PBEsol with spin–orbit coupling predicts that La₅Sb₃Br [P6₃/mcm, No. 193] has a T_c assuming an effective Coulomb repulsion μ* of 0.10 of 0.00 K and a T_c assuming an effective Coulomb repulsion μ* of 0.16 of 0.00 K. r²SCAN predicts that the cobalt tin germanide Co₃SnGe₂ [P6/mmm, No. 191] has a T_c assuming an effective Coulomb repulsion μ* of 0.10 of 0.00 K and a T_c assuming an effective Coulomb repulsion μ* of 0.16 of 0.00 K. r²SCAN gives the calcium silver silicide Ca₂AgSi₃ [Fmmm, No. 69] a T_c assuming an effective Coulomb repulsion μ* of 0.10 of 0.00 K and a T_c assuming an effective Coulomb repulsion μ* of 0.16 of 0.00 K. r²SCAN gives hexagonal RhB a T_c assuming an effective Coulomb repulsion μ* of 0.10 of 0.00 K and a T_c assuming an effective Coulomb repulsion μ* of 0.16 of 0.00 K. r²SCAN predicts that Zr4Sb2AsP [P-3m1] has a T_c assuming an effective Coulomb repulsion μ* of 0.10 of 0.00 K and a T_c assuming an effective Coulomb repulsion μ* of 0.16 of 0.00 K. PBEsol with spin–orbit coupling predicts that the Ca-Ir-Cu compound Ca₂Ir₂Cu [Immm, No. 71] has a T_c assuming an effective Coulomb repulsion μ* of 0.10 of 0.00 K and a T_c assuming an effective Coulomb repulsion μ* of 0.16 of 0.00 K.